Calculations on Si on P's site in BPH (P3m1) with a hydrogen-like model (on r²SCAN+rVV10's band mass) (remark: a hydrogen-like estimate) yield a dopant acceptor ionisation energy from the valence-band edge of 0.25 eV and a deepest defect transition level, from the nearer of the VBM and CBM of 0.25 eV.
With r²SCAN, against HSE06's band edges, we obtain for the point defect C$_\text{N}$ in MgGaGeN$_3$ (P3m1) a dopant acceptor ionisation energy from the valence-band edge of 0.52 eV and a deepest defect transition level, from the nearer of the VBM and CBM of 0.52 eV.
Calculations on the point defect Pb$_\text{Bi}$ in Bi$_4$Sb$_3$Br$_{21}$ (R3) with a hydrogen-like model (on r²SCAN+rVV10's band mass) (remark: a hydrogen-like estimate) yield a dopant acceptor ionisation energy from the valence-band edge of 0.00 eV and a deepest defect transition level, from the nearer of the VBM and CBM of 0.00 eV.